compound & symmetry & system & method & remark & result \\
\hline
chromium arsenate & Imma & - & r²SCAN+U & - & magnetization M 0.17 μB/atom \\
Ba2MoO3F4 & Cc & - & r²SCAN & - & Fröhlich coupling constant α for electrons 9.17; valence-band Fröhlich constant 16.7; ⟨ħω_LO⟩ 47 meV \\
ZnInPS & R3m & aluminum-on-zinc substitution & r²SCAN with HSE06 band edges & - & (+1/0) thermodynamic transition level above the valence band edge 1.68 eV; (+1/0) thermodynamic transition level below the conduction band edge 0.02 eV \\
C8H6N2O3S & P2_12_12_1 & - & r²SCAN+rVV10 & - & EFG Vzz (S) -18.6 ×10²¹ V/m²; asymmetry parameter η of the S EFG tensor 0.12; abs(CQ) for S 31.1 MHz; S NQR frequency ν_NQR (highest line) 15.6 MHz \\
SrAl4O7 (001) [C2/c]/BN (110) [F-43m] & - & - & r²SCAN+rVV10 & - & ideal work of separation 1.60 J/m²; minimum distance across the interface d_min 1.45 Å; dipole potential step across the interface -1.84 eV \\
Cu2ScGaO4 & P-3m1 & Ga on Sc's site & r²SCAN with HSE06 band edges & - & no. of unpaired e⁻ (charge +1) 1; no. of unpaired e⁻ (charge 0) 0.00 \\
Y10PdAl3 intermetallic & P6_3/mmc & - & r²SCAN & - & mean Y Bader volume 23.3 Å³; mean Pd Bader volume 37.2 Å³; mean Al Bader volume 38.2 Å³ \\
LaYSe2 & R3m & - & r²SCAN+rVV10 & - & visible light transmittance of a 10 nm film 67 %; spectral extent of optical hyperbolicity 0.00 eV; ⟨ε2^inter⟩ (800–2500 nm) 35 \\
Cs2US2Cl4 & C2/m & - & r²SCAN+rVV10 shifted to the HSE06 gap & - & 589 nm refractive index for polarization 32° off the c-axis 1.91; index of refraction along b at a wavelength of 589 nm 1.93; principal refractive index at 589 nm (33° from a) 2.27 \\
Ti4Cu3Al intermetallic & P4mm & niobium-on-titanium substitution (site 2 of 4), substituted fraction x = 1/16 & HSE & - & electronic density of states near the Fermi level (within about 0.4 eV) 0.353 states/eV per atom \\
Ga3Al2P4Bi & R3m & - & MACE-MPA-0 (machine-learned potential) & without LO-TO splitting & ω_max(Γ) 427 cm^-1 \\
ilmenite-type SnTiO3 & R-3 & sheet, 2 layers & r²SCAN+rVV10 & - & energy of cleavage 0.27 J/m² \\
NbHBr6 & P-1 & - & r²SCAN+rVV10 & - & DOS effective mass md* of the conduction band 3.2 m_0; effective density of states in the conduction band at 300 K 1.4e+20 cm^-3; energy separation to the next conduction band 0.13 eV; effective mass (holes) 2.5 m_0; density of states effective mass of holes 5.2 m_0; NV (300 K) 2.9e+20 cm^-3 \\
Pt5Ge2 & C2/c & - & r²SCAN & - & Pt 5d PDOS at EF (states/eV/Pt atom) 0.45; Ge 4s PDOS at EF (states/eV/Ge atom) 0.047; Ge 4p PDOS at EF (states/eV/Ge atom) 0.28 \\
Ni6ZnAl intermetallic & P-6m2 & - & r²SCAN & - & absorptive part of the interband relative permittivity at 3 eV 9.6; absorptive part of the interband relative permittivity at 5 eV 7.9 \\
K6O(AsO4)Cl & F-43m & - & r²SCAN & - & V/N 23.4 Å3/atom \\